{"formula": "columbite-type zinc metavanadate", "case": "nitrogen replacing oxygen (N_O), 8d site (0.08, 0.12, 0.6)", "xc": "r2SCAN with HSE06 band edges", "remark": "further charges may be stable", "spectral width of the emission at T = 300 K (e⁻ capture, initial q = 0) [eV]": 0.60}
{"formula": "Sr4ZnTi3O12", "sg": "Im-3m", "xc": "r2SCAN", "principal component of the electric field gradient at the strontium site [×10²¹ V/m²]": -0.48, "(Vxx − Vyy)/Vzz at the Sr site": 0.00, "Sr NQCC (absolute value) [MHz]": 3.55, "highest pure quadrupole resonance frequency of strontium [MHz]": 0.592, "principal component of the electric field gradient at the zinc site [×10²¹ V/m²]": 0.00, "principal component of the electric field gradient at the titanium site [×10²¹ V/m²]": -1.56}
{"formula": "CuBe2GaTe4 (copper beryllium gallium telluride)", "sg": "I-42m, no. 121", "case": "at a temperature of 300 K", "xc": "r2SCAN+rVV10", "frequency at which the normalised accumulated lattice thermal conductivity for 100 nm crystallites reaches 50% [1/cm]": 65, "frequency at which the normalised accumulated lattice thermal conductivity for 100 nm crystallites reaches 90% [1/cm]": 120}
{"formula": "wurtzite lanthanum mononitride", "xc": "HSE06", "optical dielectric constant": 5.97, "refractive index": 2.44, "optical birefringence": 0.005, "normal-incidence reflectivity from ε∞": 0.176, "electronic polarisability [Å³ per formula unit]": 6.53}